PET-OMATPES (a learned potential that was trained on r2SCAN), at its own relaxed structure and not DFT's predicts that molybdite (MoO3) has a formation energy of -2.04 eV per atom. Experimentally, it has a formation enthalpy of -745.2 kJ/mol (molybdite, 298.15 K).

DFT (r2SCAN) gives Sc4W2Ge3C3 [#15] a resistivity times mean free path along worst axis of 51.4 ×10⁻¹⁶ Ω m².

DFT (r2SCAN) predicts that Cs4PbF6 [#167] has a theoretical least direct gap of 5.14 eV and a theoretical band gap with spin-orbit coupling of 4.59 eV.

DFT (r2SCAN) predicts that AgAu2Al2 [P-1] (remark: metallic, and in good metals electrons carry most of the heat) has a bulk over shear modulus of 2.96, a longitudinal sound speed of 3.84 km/s, a transverse sound speed of 1.85 km/s, a mean sound speed of 2.08 km/s, a Debye temperature of 242 K and a minimum lattice thermal conductivity of 0.64 W/(m K).

DFT (r2SCAN) predicts that Hf12TiAl3 [#123] has a field gradient Vzz (Ti) of -2.16 ×10²¹ V/m², a field gradient's asymmetry (Ti) of 0.00, a quadrupole coupling size (Ti) of 12.9 MHz and a highest NQR line (Ti) of 2.77 MHz.

DFT (r2SCAN) gives Y5P4O [#79] a mean Bader basin volume (Y) of 15.1 Å³, a mean Bader basin volume (P) of 30.1 Å³ and a mean Bader basin volume (O) of 18.1 Å³.

r2SCAN+U+rVV10 predicts that Cu2CoF8 [#2] has a mean electron effective mass of 32.00 electron masses.

hybrid DFT (HSE06) predicts that an O_P-V_P pair in zinc-blende InP (remark: the host may rearrange around O_P–v_P(0); shallow levels aren't counted) has a lowest stable charge of 0 e.

DFT (r2SCAN) gives Ni4CdP3 [Imm2] a nearest neighbours (Ni–P) of 2.18 Å and a nearest neighbours (Ni–Cd) of 2.73 Å.

r2SCAN+rVV10 gives YPaSe4 [#12] an electron mass (along b) of 2.9 m_e and an electron mass (at 2° from c) of 7.9 m_e.

DFT (r2SCAN) gives LiAm2RuO6 [P21/c] a field gradient Vzz (Li) of -0.138 ×10²¹ V/m², a field gradient's asymmetry (Li) of 0.48, a quadrupole coupling size (Li) of 0.134 MHz, a highest NQR line (Li) of 0.069 MHz, a field gradient Vzz (Ru) of -2.01 ×10²¹ V/m² and a field gradient's asymmetry (Ru) of 0.96.

r2SCAN with HSE06 band edges predicts that the point defect Mg_i in Mg2Pt3O8 [#12] (in equilibrium with the competing phases the host would decompose into) (remark: further charges may be stable) has a formation energy with Fermi level at valence band top (charge +2) of 0.92 eV and a formation energy with Fermi level at valence band top (charge +1) of 2.29 eV.